Computed values

Sr2AgAuO4 [C2/m], +1% biaxial strain in the (100) plane
functional: PET-OMat-S (machine-learned potential)
lowest optical phonon at the zone centre (negative if imaginary): 53.92 cm⁻¹

Nb2Cu3Al [P63/mmc]
functional: MACE-MPA-0 (machine-learned potential)
lowest optical phonon at the zone centre (negative if imaginary): 76.32 cm⁻¹

Au2AgIn2Sn [P-4m2]
functional: PET-OMat-S (machine-learned potential)
lowest optical phonon at the zone centre (negative if imaginary): 33.78 cm⁻¹

La2Au3Ga [Pmm2], on the lattice of Sr2Au3Ga
functional: PET-OMAD-S (machine-learned potential)
lowest optical phonon at the zone centre (negative if imaginary): 39.56 cm⁻¹

orthorhombic SnSrO3 [No. 74], +2.25% shear, axes [010] and [100]
functional: r2SCAN+D3(BJ)
lowest optical phonon at the zone centre (negative if imaginary): 59.35 cm⁻¹
mean electronic relative permittivity: 3.948
long-wavelength refractive index (mean over directions): 1.987

Na2LaTlI6 [R3], at 2 GPa
functional: r2SCAN
lowest optical phonon at the zone centre (negative if imaginary): 26.22 cm⁻¹
mean electronic relative permittivity: 4.109
long-wavelength refractive index (mean over directions): 2.027
birefringence (extraordinary less ordinary index): -0.011

tetragonal ordered Sc0.5Al0.5N [No. 115]
functional: r2SCAN
lowest optical phonon at the zone centre (negative if imaginary): 280.7 cm⁻¹
mean lattice thermal conductivity at 300 K: 91.87 W/(m K)
lattice thermal conductivity across the c axis at 300 K: 106.2 W/(m K)
lattice thermal conductivity along the c axis at 300 K: 63.15 W/(m K)
mean lattice thermal conductivity at 300 K with a single isotope of each element: 91.94 W/(m K)

D022 Al3Hf
functional: PBEsol
lowest optical phonon at the zone centre (negative if imaginary): 137.2 cm⁻¹

monoclinic ordered WSe0.25Te1.75 [No. 8], uniaxial strain ∥ [001]: -1.6%
functional: rVV10
lowest optical phonon at the zone centre (negative if imaginary): 20.46 cm⁻¹

orthorhombic CrTa7 [No. 65]
functional: PBEsol
lowest optical phonon at the zone centre (negative if imaginary): 90.71 cm⁻¹

tetragonal ordered Mg0.2Cd0.8S [No. 119]
functional: PBEsol
lowest optical phonon at the zone centre (negative if imaginary): 42.20 cm⁻¹
mean electronic relative permittivity: 5.807
long-wavelength refractive index (mean over directions): 2.410

trigonal InGa3N3As [No. 156]
functional: MACE-MPA-0 (machine-learned potential)
lowest optical phonon at the zone centre (negative if imaginary): 34.72 cm⁻¹